DFT results

| Crystal | Symmetry | Functional | Result |
|---|---|---|---|
| Ni2InTe3 | P-3m1 | r2SCAN+rVV10 | states at the Fermi level per eV per atom of its element (Ni 3d) 0.43; states at the Fermi level per eV per atom of its element (In 5s) 0.13; states at the Fermi level per eV per atom of its element (In 5p) 0.31; states at the Fermi level per eV per atom of its element (Te 5s) 0.035; states at the Fermi level per eV per atom of its element (Te 5p) 0.30 |
| URuGa | P6̄2m, no. 189 | DFT-r2SCAN | states at the Fermi level per eV per atom of its element (U 6d) 0.54; states at the Fermi level per eV per atom of its element (U 5f) 1.35; states at the Fermi level per eV per atom of its element (Ru 4d) 0.41; states at the Fermi level per eV per atom of its element (Ga 4s) 0.040; states at the Fermi level per eV per atom of its element (Ga 4p) 0.36 |